DFT results

compound, symmetry, theory, result
Mg2TiSnO6, R3, DFT-PBE, "volume of the unit cell (hexagonal axes, 30 atoms) 339.1 Å³"
CaHgI3, R3c, DFT-PBEsol, volume of the unit cell (hexagonal axes) 1143 Å³; number of atoms in the cell 30
Cu16Zn8Sn7RuSe24S8, P1, DFT-r2SCAN, volume of the unit cell 1407 Å³; number of atoms in the cell 64
SrIn, Pm-3m, DFT-r2SCAN, volume of the unit cell 66.84 Å³; number of atoms in the cell 2
Gd2O3, R-3c, DFT-r2SCAN, "volume of the unit cell (hexagonal axes, Z = 6) 459.0 Å³"
Nb3TiCN2, Imm2, HISS, volume of the unit cell (14 atoms) 161.9 Å³; volume per atom 11.56 Å³
CrTiN2, P63/mmc, MACE-MPA-0 (machine-learned potential), volume of the unit cell (Z = 2) 72.69 Å³
HfSe, F-43m, DFT-PBEsol, volume of the unit cell 205.6 Å³; number of atoms in the cell 8
ZrTe2, Pa-3, DFT (LDA), volume of the unit cell 341.4 Å³; number of atoms in the cell 12; volume per atom 28.45 Å³
hexagonal Na3P, -, r2SCAN+rVV10, volume of the unit cell 182.7 Å³; number of formula units Z 2
TaNi2P2, P-3m1, DFT-r2SCAN, volume of the unit cell (Z = 1) 66.94 Å³; volume per atom 13.39 Å³
Ta4Cr2Ge3C3, C2/c, DFT-r2SCAN, volume of the unit cell 641.8 Å³; number of formula units Z 4; volume per atom 13.37 Å³
SnFeH, Pmma, DFT-PBEsol, volume of the unit cell (6 atoms) 69.03 Å³
CaGa2O4, Fd-3m, vdW-DF-C09, volume of the unit cell 664.7 Å³; number of atoms in the cell 56
Al5O3N3, Pmm2, DFT-r2SCAN, volume of the unit cell 124.1 Å³; number of atoms in the cell 11
In7Te, Fm-3m, DFT-HSE06, volume of the unit cell (32 atoms) 901.5 Å³